{"compound": "MgRu3Si2", "space_group": "P4/mmm, tetragonal", "method": "r2SCAN meta-GGA", "Ru 4d PDOS per atom integrated over occupied states": 7.7, "EF-referenced center of mass of the occupied Ru 4d partial DOS [eV]": -2.47, "Si 3p PDOS per atom integrated over occupied states": 2.6, "EF-referenced center of mass of the occupied Si 3p partial DOS [eV]": -4.63}